DFT results

formula; symmetry; functional; result
Mn₃Co₅; Im-3m, no. 229; GGA-PBE; "conventional cell volume 185.6 Å³; number of formula units Z 2"
Fe2OsAs6; Pnnm; r²SCAN; volume of the conventional unit cell (Z = 2) 283.5 Å³
Ti₅Ta; P-1, no. 2; SevenNet-l3i5 (machine-learned potential); "unit-cell volume 104.4 Å³; number of formula units Z 1; volume per atom 17.40 Å³"
Rb₂(HF)(BF₄)F; Cm, no. 8; r²SCAN; "unit cell volume (20 atoms) 306.0 Å³; volume per atom 15.30 Å³"
Li2PbTiO4; I-4m2; GGA-PBEsol; "unit cell volume 196.3 Å³; number of formula units Z 2"
Rb₂TeF₄Br₂; I4/mmm, no. 139; SevenNet-0 (machine-learned potential); "cell volume (18 atoms) 508.6 Å³; volume per atom 28.25 Å³"
Cs₂LiFeBr₆; Fm-3m, no. 225; r²SCAN+U+rVV10; cell volume V (Z = 4) 1198 Å³
NiAl₂Si; P-3m1, no. 164; r²SCAN; "conventional cell volume 60.40 Å³; number of atoms in the cell 4"